[r2SCAN+rVV10] AlZrNi2 (space group No. 225): Ni spin moment = 0.00 Bohr magnetons
[DFT-r2SCAN] Zn4HfY (space group No. 47): electronic density of states at the Fermi level N(EF) = 0.64 per eV per atom
[DFT-r2SCAN] Mg2Ca4Ba (space group No. 65): atomic volume = 42.1 Å³/atom
[DFT-HSE06] CuCd2GaTe4 (space group I-42m): calculated direct gap Eg^dir = 1.33 eV
[DFT-r2SCAN] Pd4TiLa2Sb3 (space group No. 115): absolute value of the nuclear quadrupole coupling constant of titanium = 3.47 MHz, Ti NQR frequency ν_NQR (highest line) = 0.744 MHz
[DFT-r2SCAN] Pd6ScLa (space group No. 123): atomic volume = 17.1 Å³/atom
[SG4] IrGe2 (space group Pnnm): average DOS within approximately ±0.2 eV of the Fermi level = 0.407 states/eV per atom
[r2SCAN+rVV10] HgZnSe2 (space group Pna21), (110) surface, ending in Se over Zn, from the bulk band edges: E_vac − E_VBM = 5.66 eV
[DFT-r2SCAN] Ag3Pt (space group No. 221): ħω_p (intraband, unscreened) = 7.16 eV, LSPR quality factor −ε′/ε″ (λ = 633 nm) = 0.69, solar energy absorption of an opaque layer = 32 %, visible transmittance T_vis at a film thickness of 10 nm = 36 %, average interband ε₂ between 800 and 2500 nm = 13
[DFT-r2SCAN] In3Mg13 (space group No. 38): bulk modulus B0 = 42 GPa
[r2SCAN+rVV10 shifted to the HSE06 gap] C11H8ClN5O7 (space group No. 2): n(0) = 1.92, ε∞ = 3.70, 589 nm refractive index = 2.06, long-wavelength birefringence = 0.383, refractive-index anisotropy at 589 nm = 0.497, threshold energy for direct absorption of 1 per micrometer = 2.92 eV
[r2SCAN with HSE06 band edges] Ag5PO4Se (space group No. 129), F substituting for Se: unpaired-electron count n_unp at a net charge of +1 = 0.00, unpaired-electron count n_unp at a net charge of 0 = 1, unpaired-electron count n_unp at a net charge of -1 = 0.00
[DFT-HSE06] CsK2CuS2 (space group Pnnm): calculated band gap = 3.41 eV
[DFT-r2SCAN] LaLuO3 (space group R-3): bulk modulus B0 = 131 GPa
[DFT-r2SCAN] Sn4SrSe5 (space group No. 71): minimum optical phonon frequency ω_min at the Γ point (imaginary modes negative) = -59.56 cm-1
[r2SCAN+U] Nb2CrO6 (space group No. 136): atomic volume = 11.2 Å³/atom